First-principles data

Np₃LiCs₄O₁₂ (space group Immm) by DFT-HSE06 → calculated least direct gap 2.86 eV
AlV₆Sb (space group Amm2) by DFT-r2SCAN → plasma frequency 2.14 eV, rms Fermi velocity 2.33 ×10⁵ m/s, resistivity times mean free path 26.7 ×10⁻¹⁶ Ω m², lowest plasma frequency 1.67 eV, highest plasma frequency 2.54 eV, resistivity times mean free path along best axis 19.3 ×10⁻¹⁶ Ω m²
LuIr₂(100)/Nb₃Al₂C(100) interface by r2SCAN+rVV10 → work of separation 4.46 J/m², shortest distance across 2.02 Å, contact potential 0.88 eV
MnKRb₂O₄ (space group Imm2) by r2SCAN+U → magnetisation 0.14 T
hafnium germanate (space group I4₁/amd) by DFT-r2SCAN → electron mass (in the ab plane) 0.56 m_e, electron mass (along c) 0.40 m_e
Zn₃CaSe₄ (space group I4̄2m) by DFT-HSE06 → calculated band gap 2.53 eV
Na2CuInF7 (space group Pnma) by DFT-r2SCAN → energy of formation -2.63 eV/atom
Cr₂SmSi₂ (space group I4/mmm) by DFT-r2SCAN → mean interband ε2 from 800 to 2500 nm 19
CoBa₂Si (space group R3m) by PET-OMat-S (machine-learned potential) → volume 33.7 Å³/atom
Zn₂CaF₆ (space group P3̄1m), (112̄2) facet by r2SCAN+rVV10 → surface energy 0.76 J/m2
amorphous Bi63Pb37 oxide by r2SCAN+rVV10 (remark: a learned potential made the glass) → harmonic heat capacity (100 K) 0.129 J/(g K), harmonic heat capacity (150 K) 0.165 J/(g K), harmonic heat capacity (200 K) 0.189 J/(g K), harmonic heat capacity (250 K) 0.206 J/(g K), harmonic heat capacity (300 K) 0.217 J/(g K), harmonic heat capacity (400 K) 0.230 J/(g K)
Ag₃Co₂Ti₃ (space group P6̄2m) by r2SCAN+rVV10 → volume 14.8 Å³/atom
ordered In₀.₇₅Ga₀.₂₅As₀.₂₅P₀.₂₅Sb₀.₅ (space group Cm), biaxial ε∥ = -0.5%, (001) plane by HISS → volume 28.6 Å³/atom
TiNbO4 (space group I-4m2), +2% uniaxial strain along [001], other dimensions held by DFT-PBEsol → calculated band gap 0.00 eV
dicalcium germanate (space group I4/mmm), at 16 GPa by DFT-PBEsol → calculated band gap 4.17 eV
CuCaSrBa₂ (space group P4/mmm) by vdW-DF-cx → calculated band gap 0.00 eV